Calculated properties

MoRh2Cu (space group I4/mmm); optB86b-vdW; unit cell volume (8 atoms): 109.2 Å³; volume per atom: 13.65 Å³
SmScS₃ (space group Cmcm); r2SCAN+rVV10; unit cell volume (Z = 4): 420.4 Å³
Tl₂Hg₃O₄ (space group C2/c); r2SCAN+rVV10; unit cell volume (36 atoms): 682.2 Å³; volume per atom: 18.95 Å³
MnTiF₇ (space group C2/c); r2SCAN+U; unit cell volume: 520.6 Å³; number of formula units Z: 4; volume per atom: 14.46 Å³
PdNi3B2 (space group Fmm2); r²SCAN; unit cell volume: 225.5 Å³; number of atoms in the cell: 24
Zr3TiN4O2 (space group Amm2); GGA-PBEsol (remark: doubtful: it relaxed to a cell whose proportions differ from the given one's by over 8%); unit cell volume: 332.3 Å³; number of formula units Z: 2
La2ScSi2 (space group Immm); HSE; unit cell volume: 256.0 Å³; number of formula units Z: 2
YRh₂P₂ (space group I4/mmm); r²SCAN; unit cell volume (10 atoms): 154.3 Å³